Within GGA-PBEsol, Ag (P6/mmm, hexagonal) is found to have a conventional cell volume of 50.98 Å³ and a number of atoms in the cell of 3.
ordered Cs0.25Rb0.75H (Pm-3m, cubic) was studied in GGA-PBEsol, where its conventional cell volume (8 atoms) equals 219.3 Å³.